First-principles data

According to PBEsol, tetragonal Cu3BS4 [I-42m] has a phonon-limited resistivity at 300 K along the best direction of 24.25 μΩ cm, a ratio of the highest to the lowest resistivity by direction of 1.39, a phonon-limited resistivity at 77 K by Ziman's formula of 4.08 μΩ cm, a rise of the phonon-limited resistivity with temperature at 300 K of 0.399 % per K, a Drude lifetime of the electrons at 300 K of 17.4 fs and a plasma energy in PBEsol of 3.07 eV.
At the PBEsol level, In3GeO6 [R-3] shows a phonon-limited resistivity at 300 K along the best direction of 18.75 μΩ cm, a ratio of the highest to the lowest resistivity by direction of 1.08, a phonon-limited resistivity at 77 K by Ziman's formula of 1.24 μΩ cm, a rise of the phonon-limited resistivity with temperature at 300 K of 0.469 % per K, a Drude lifetime of the electrons at 300 K of 21.4 fs and a plasma energy in PBEsol of 3.45 eV.
According to PBEsol, monoclinic lithium chromium telluride (LiCr2Te4) [C2/m] has a phonon-limited resistivity at 300 K along the best direction of 34.01 μΩ cm, a mean spin polarisation of a current that phonons alone scatter of -39 %, a size of the mean spin polarisation of a current that phonons alone scatter of 39 % and a largest spin polarisation along any direction of a current that phonons alone scatter of 54 %.